Calculated properties

RPA@r2SCAN predicts that Nb2Pd3Pt3 (C222) has a mixing energy relative to NbPd$_{3}$ and NbPt$_{3}$ in the I4/mmm structure of -25.41 meV atom⁻¹.